Calculated properties

We ran r²SCAN on Zr3Cu2AuAl3 (space group P-62m) and found that its E_above_hull is 11 meV/atom, its cohesive energy per atom is 4.87 eV/atom, its Fermi-level density of states is 0.30 per eV per atom, its unrenormalized Sommerfeld coefficient γ<sub>0</sub> is 6.39 mJ/(mol K²), its density is 7.27 g/cm3 and its formation energy per atom including spin-orbit coupling is -0.549 eV/atom.